According to hybrid DFT (HSE06), Ga-jadeite (NaGaSi2O6) has a unit-cell volume (Z = 4) of 421.2 Å³.
At the DFT-PBEsol level, hexagonal cobalt tantalum silicide (Co6TaSi4) [P-6m2, #187] shows a conventional cell volume of 124.6 Å³, a number of formula units Z of 1 and a volume per atom of 11.33 Å³.
At the DFT-PBEsol level, tetragonal hafnium ruthenium nickel silicide (HfRuNiSi2) [I-4m2, #119] shows a volume of the conventional unit cell of 141.2 Å³ and a number of atoms in the cell of 10.
At the DFT-PBE level, TaAl12 [Im-3] shows a cell volume (Z = 2) of 449.8 Å³ and a volume per atom of 17.30 Å³.
At the DFT (r2SCAN) level, tetragonal cadmium tin oxide (Cd4SnO5) [I4/mmm, #139] shows a unit cell volume (Z = 2) of 276.0 Å³ and a volume per atom of 13.80 Å³.
At the DFT (LDA) level, rock-salt SnTe shows a volume of the conventional unit cell (Z = 4) of 244.0 Å³.
According to SevenNet-0 (machine-learned potential), tetragonal TiHfCAs [P4/mmm, #123] has a volume of the conventional unit cell (4 atoms) of 62.00 Å³.
According to hybrid DFT (HSE06), Ag3InGa20S32 [I-42m] has a cell volume of 2567 Å³ and a number of formula units Z of 2.